NbSeS [R3m, rhombohedral], SL with (m, n) = (1, 1) by rev-vdW-DF2 => B0 50 GPa
Zr3NiIr2ZnAl2 [Amm2] by r2SCAN => B0 164 GPa
NiCo₃Y₄ [Pmm2, orthorhombic] by r2SCAN => B0 70 GPa
LaPd2Sn [R-3m] by PBEsol => B0 84 GPa
Fe3CoNi3 [R3m] by MEAM (force field) => B0 190 GPa
Al₆PtDy₂Si₄ [R3̄m, rhombohedral] by r2SCAN => B0 93 GPa
Hf₅ScN₅ [C2/m, monoclinic] by r2SCAN => B0 240 GPa
AlScCO [P6₃mc, hexagonal] by r2SCAN => B0 185 GPa